Calculated properties

1. ZnTe [F-43m]: r²SCAN+rVV10 with HSE06 band edges p-type limit of EF − EV -0.61 eV, n-type doping limit (E_CBM − EF) 0.52 eV
2. SrMgGe [Pnma]: r²SCAN with HSE06 band edges p-type limit of EF − EV -0.98 eV, n-type doping limit (E_CBM − EF) -0.48 eV
3. Ba₄B₂ON₄ [Cmce]: r²SCAN with HSE06 band edges p-type limit of EF − EV 1.57 eV
4. CuAl₃As₂Se₂ [P-4m2]: r²SCAN with HSE06 band edges p-type limit of EF − EV 0.20 eV, n-type doping limit (E_CBM − EF) 0.92 eV